crystal	space group	functional	result	experiment
Ca₂(OH)₂IBr	Cm, No. 8	r²SCAN	E_above_hull 6 meV per atom; cohesive energy 4.23 eV/atom; mass density 3.32 g cm⁻³; DFT+SOC formation energy -2.088 eV/atom	-
C₉H₁₄N₄O₃	Pc, No. 7	r²SCAN+rVV10	E_above_hull 274 meV per atom; cohesive energy 4.53 eV/atom; mass density 1.48 g cm⁻³	-
K₂O₂	Cmce, No. 64	r²SCAN	E_above_hull 0.0 meV per atom; cohesive energy 3.03 eV/atom; mass density 2.44 g cm⁻³	density 2.4 g/cm³
CsRaSiO₃(OH)	P2₁, No. 4	r²SCAN	E_above_hull 47 meV per atom; cohesive energy 5.05 eV/atom; mass density 5.43 g cm⁻³; DFT+SOC formation energy -2.491 eV/atom	-
C₈H₁₁CdN₉O₁₀	P1̄, No. 2	r²SCAN+rVV10	E_above_hull 397 meV per atom; cohesive energy 4.49 eV/atom; mass density 2.39 g cm⁻³	-
Rb₄K₂Be₂O₅	C2/m, No. 12	r²SCAN	E_above_hull 7 meV per atom; cohesive energy 3.82 eV/atom; mass density 3.58 g cm⁻³	-
CuSn(SO₄)₂	P1̄, No. 2	r²SCAN+U	E_above_hull 81 meV per atom; mass density 4.37 g cm⁻³; DFT+SOC formation energy -1.388 eV/atom	-
C₁₅H₉BrN₂O₃S	P1̄, No. 2	r²SCAN+rVV10	E_above_hull 381 meV per atom; cohesive energy 5.19 eV/atom; mass density 1.84 g cm⁻³	-
α-ZnMoO₄	-	r²SCAN	E_above_hull 0.0 meV per atom; cohesive energy 5.06 eV/atom; mass density 4.34 g cm⁻³	density 4.34 g/cm³
Na₂CaPbCl₈	P2/m, No. 10	r²SCAN+rVV10	E_above_hull 67 meV per atom; cohesive energy 3.26 eV/atom; mass density 2.99 g cm⁻³; DFT+SOC formation energy -1.732 eV/atom	-
CuIn₅Se₈	C2, No. 5	r²SCAN+rVV10	E_above_hull 0.0 meV per atom; cohesive energy 3.42 eV/atom; mass density 5.49 g cm⁻³	-
GeSi	P-3m1	r²SCAN	E_above_hull 27 meV per atom; cohesive energy 4.25 eV/atom; mass density 3.91 g cm⁻³	-